{"formula": "RbGa7", "sg": "R-3m", "xc": "r2SCAN", "real permittivity ε′ at 633 nm": 8.5, "absorptive part ε_2 of the complex permittivity for 633 nm light": 36}
{"formula": "Hf4FeAl", "sg": "P4/mcc", "xc": "r2SCAN", "real permittivity ε′ at 633 nm": -0.56, "absorptive part ε_2 of the complex permittivity for 633 nm light": 16}
{"formula": "Mg5Si3", "sg": "I4/mcm", "xc": "r2SCAN", "real permittivity ε′ at 633 nm": 9.2, "absorptive part ε_2 of the complex permittivity for 633 nm light": 30}
{"formula": "La3CeNd2N6", "sg": "C2/m", "xc": "r2SCAN", "real permittivity ε′ at 633 nm": 6.8, "absorptive part ε_2 of the complex permittivity for 633 nm light": 4.1}
{"formula": "Ba4RhAuZn2", "sg": "P-6m2", "xc": "r²SCAN+rVV10", "real permittivity ε′ at 633 nm": -4.2, "absorptive part ε_2 of the complex permittivity for 633 nm light": 10}
{"formula": "CoCuP", "sg": "P4/nmm", "xc": "r2SCAN", "real permittivity ε′ at 633 nm": -3.1, "absorptive part ε_2 of the complex permittivity for 633 nm light": 16}
{"formula": "Sc5HfZr2", "sg": "Pbam", "xc": "r2SCAN", "real permittivity ε′ at 633 nm": -4.2, "absorptive part ε_2 of the complex permittivity for 633 nm light": 15}
{"formula": "CaAgP", "sg": "P-62m", "xc": "r2SCAN", "real permittivity ε′ at 633 nm": 14, "absorptive part ε_2 of the complex permittivity for 633 nm light": 5.4}
{"formula": "Sr3Ag3Ga8", "sg": "Immm", "xc": "r2SCAN", "real permittivity ε′ at 633 nm": -3.1, "absorptive part ε_2 of the complex permittivity for 633 nm light": 25}
{"formula": "ScGeTe", "sg": "P4/nmm", "xc": "r2SCAN", "real permittivity ε′ at 633 nm": 3.7, "absorptive part ε_2 of the complex permittivity for 633 nm light": 9.3}
{"formula": "Sr2NiPdIn4", "sg": "Amm2", "xc": "r2SCAN", "real permittivity ε′ at 633 nm": -1.1, "absorptive part ε_2 of the complex permittivity for 633 nm light": 15}
{"formula": "DyCuAs2", "sg": "P4/nmm", "xc": "r2SCAN", "real permittivity ε′ at 633 nm": 2.3, "absorptive part ε_2 of the complex permittivity for 633 nm light": 12}
{"formula": "Ba2In3Sn2", "sg": "C2/m", "xc": "r2SCAN", "real permittivity ε′ at 633 nm": 0.81, "absorptive part ε_2 of the complex permittivity for 633 nm light": 21}
{"formula": "CaLaRu2Ge2", "sg": "P4mm", "xc": "r2SCAN", "real permittivity ε′ at 633 nm": 2.9, "absorptive part ε_2 of the complex permittivity for 633 nm light": 22}
{"formula": "Sc4ZrPt5", "sg": "P4/mmm", "xc": "r2SCAN", "real permittivity ε′ at 633 nm": -7.3, "absorptive part ε_2 of the complex permittivity for 633 nm light": 7.9}
{"formula": "BaAgS2", "sg": "P4/mmm", "xc": "r²SCAN+rVV10", "real permittivity ε′ at 633 nm": -1.0, "absorptive part ε_2 of the complex permittivity for 633 nm light": 2.4}
{"formula": "SrSc4In5", "sg": "P4/mmm", "xc": "r2SCAN", "real permittivity ε′ at 633 nm": -2.3, "absorptive part ε_2 of the complex permittivity for 633 nm light": 20}
{"formula": "Ir4ZnB3", "sg": "Pmmm", "xc": "r2SCAN", "real permittivity ε′ at 633 nm": 5.0, "absorptive part ε_2 of the complex permittivity for 633 nm light": 14}
{"formula": "Ag6InO8Cl", "sg": "Fm-3m", "xc": "r2SCAN", "real permittivity ε′ at 633 nm": 7.4, "absorptive part ε_2 of the complex permittivity for 633 nm light": 2.1}
{"formula": "Ti2PdAuAl2", "sg": "P-6m2", "xc": "r2SCAN", "real permittivity ε′ at 633 nm": -0.84, "absorptive part ε_2 of the complex permittivity for 633 nm light": 21}
{"formula": "LaY2Cu4Ge4", "sg": "Immm", "xc": "r2SCAN", "real permittivity ε′ at 633 nm": 8.8, "absorptive part ε_2 of the complex permittivity for 633 nm light": 17}
{"formula": "BaRh2IrGa4", "sg": "R-3m", "xc": "r2SCAN", "real permittivity ε′ at 633 nm": 2.7, "absorptive part ε_2 of the complex permittivity for 633 nm light": 15}
{"formula": "Ba3Zn4Ga2", "sg": "C2/m", "xc": "r2SCAN", "real permittivity ε′ at 633 nm": -7.4, "absorptive part ε_2 of the complex permittivity for 633 nm light": 8.1}
{"formula": "Ti3SiC", "sg": "Pnma", "xc": "r2SCAN", "real permittivity ε′ at 633 nm": 5.9, "absorptive part ε_2 of the complex permittivity for 633 nm light": 16}
{"formula": "Mg2Ag5Ga4", "sg": "Immm", "xc": "r2SCAN", "real permittivity ε′ at 633 nm": -13, "absorptive part ε_2 of the complex permittivity for 633 nm light": 24}
{"formula": "TiPd4Al5", "sg": "P4/mmm", "xc": "r2SCAN", "real permittivity ε′ at 633 nm": -7.8, "absorptive part ε_2 of the complex permittivity for 633 nm light": 13}
{"formula": "Zr2IrSi2", "sg": "P4/mbm", "xc": "r2SCAN", "real permittivity ε′ at 633 nm": 17, "absorptive part ε_2 of the complex permittivity for 633 nm light": 21}
{"formula": "TiCoPtIn", "sg": "F-43m", "xc": "r2SCAN", "real permittivity ε′ at 633 nm": 16, "absorptive part ε_2 of the complex permittivity for 633 nm light": 25}
{"formula": "ScHfNi2Ga4", "sg": "Amm2", "xc": "r2SCAN", "real permittivity ε′ at 633 nm": 1.1, "absorptive part ε_2 of the complex permittivity for 633 nm light": 22}
{"formula": "Y2CO", "sg": "C2/c", "xc": "r2SCAN", "real permittivity ε′ at 633 nm": 5.7, "absorptive part ε_2 of the complex permittivity for 633 nm light": 6.2}
{"formula": "Hf2BBi", "sg": "R-3m", "xc": "r2SCAN", "real permittivity ε′ at 633 nm": -3.1, "absorptive part ε_2 of the complex permittivity for 633 nm light": 25}
{"formula": "HfNi5P2", "sg": "Immm", "xc": "r2SCAN", "real permittivity ε′ at 633 nm": -1.5, "absorptive part ε_2 of the complex permittivity for 633 nm light": 17}